{"compound": "glassy Te-Si-Ge (34 at.% Si and 26 at.% Ge, balance Te)", "method": "r2SCAN+rVV10", "remark": "a learned potential made the glass", "vibrational entropy at 300 K [k_B per atom]": 4.41, "phonon zero-point energy [meV/atom]": 34.2}
{"compound": "NbCo₅Ga₄", "space_group": "P4/mmm", "method": "r2SCAN", "energy above the convex hull [meV/atom]": 67, "cohesive energy Ec [eV atom⁻¹]": 4.33, "electronic density of states at the Fermi level N(EF) [per eV per atom]": 0.32, "unrenormalized Sommerfeld coefficient γ0 [mJ/(mol K²)]": 7.5, "density ρ [g/cm^3]": 8.99}
{"compound": "Rb3P6N11", "space_group": "P4132", "method": "r2SCAN", "300 K volume [Å3/atom]": 14.74, "density ρ at T = 300 K [g/cm^3]": 3.36, "bulk modulus without zero-point or thermal effects [GPa]": 70, "B(0 K) [GPa]": 67, "B(300 K) [GPa]": 66, "heat capacity at constant pressure (T = 300 K) [J/(mol K)]": 300}
{"compound": "Mg₆NiPt₅", "space_group": "Cmmm", "method": "r2SCAN", "energy above the convex hull [meV/atom]": 18, "cohesive energy Ec [eV atom⁻¹]": 4.39, "electronic density of states at the Fermi level N(EF) [per eV per atom]": 0.21, "unrenormalized Sommerfeld coefficient γ0 [mJ/(mol K²)]": 6.1, "density ρ [g/cm^3]": 10.74, "formation energy with SOC [eV atom⁻¹]": -0.749}
{"compound": "ordered Ta₀.₇₅Nb₀.₂₅", "space_group": "Cmcm", "method": "PBEsol+DMFT", "electronic specific heat coefficient Cel/T [mJ/(mol K²)]": 3.587}
{"compound": "CoIn8", "space_group": "P-62m", "system": "-1.5% biaxial strain in the (0001) plane", "method": "PBEsol+DMFT", "electronic specific heat coefficient Cel/T [mJ/(mol K²)]": 11.871}
{"compound": "Cs2CoFeS4", "space_group": "Fddd", "method": "r2SCAN+rVV10", "energy above the convex hull [meV/atom]": 13, "cohesive energy Ec [eV atom⁻¹]": 3.95, "electronic density of states at the Fermi level N(EF) [per eV per atom]": 0.33, "unrenormalized Sommerfeld coefficient γ0 [mJ/(mol K²)]": 6.16, "density ρ [g/cm^3]": 3.73}
{"compound": "clinopyroxene manganese metagermanate (MnGeO3)", "method": "r2SCAN+U", "phonon contribution to the entropy (T = 50 K) [J/(mol K)]": 5.5, "phonon contribution to the entropy (T = 100 K) [J/(mol K)]": 23.5, "phonon contribution to the entropy (T = 200 K) [J/(mol K)]": 63.5, "phonon contribution to the entropy (T = 298 K) [J/(mol K)]": 97.0, "phonon contribution to the entropy (T = 600 K) [J/(mol K)]": 171.0, "phonon contribution to the entropy (T = 1000 K) [J/(mol K)]": 231.5}
{"compound": "LaRh6Sb4", "space_group": "P-6m2", "method": "r2SCAN", "energy above the convex hull [meV/atom]": 0.0, "cohesive energy Ec [eV atom⁻¹]": 4.91, "electronic density of states at the Fermi level N(EF) [per eV per atom]": 0.52, "unrenormalized Sommerfeld coefficient γ0 [mJ/(mol K²)]": 13.5, "density ρ [g/cm^3]": 10.17, "formation energy with SOC [eV atom⁻¹]": -0.655}
{"compound": "La4Mg3Ir2", "space_group": "P2/m", "method": "r2SCAN", "energy above the convex hull [meV/atom]": 35, "cohesive energy Ec [eV atom⁻¹]": 4.37, "electronic density of states at the Fermi level N(EF) [per eV per atom]": 0.64, "unrenormalized Sommerfeld coefficient γ0 [mJ/(mol K²)]": 13.50, "density ρ [g/cm^3]": 6.66, "formation energy with SOC [eV atom⁻¹]": -0.454}
{"compound": "SrMgZnSn₂", "space_group": "I-4m2", "method": "r2SCAN", "energy above the convex hull [meV/atom]": 56, "cohesive energy Ec [eV atom⁻¹]": 2.72, "electronic density of states at the Fermi level N(EF) [per eV per atom]": 0.27, "unrenormalized Sommerfeld coefficient γ0 [mJ/(mol K²)]": 3.20, "density ρ [g/cm^3]": 5.23, "formation energy with SOC [eV atom⁻¹]": -0.424}
{"compound": "SrNb₄O₈", "space_group": "Cm", "method": "r2SCAN", "energy above the convex hull [meV/atom]": 23, "cohesive energy Ec [eV atom⁻¹]": 6.72, "electronic density of states at the Fermi level N(EF) [per eV per atom]": 0.17, "unrenormalized Sommerfeld coefficient γ0 [mJ/(mol K²)]": 5.1, "density ρ [g/cm^3]": 5.93}